| Crystal | Symmetry | Functional | Effective hole mass parallel to b [mₑ] | Hole effective mass along c [mₑ] | Hole effective mass along [100] [mₑ] |
|---|---|---|---|---|---|
| GeAsS | No. 52 | r²SCAN+rVV10 | 1.0 | 1.2 | 1.6 |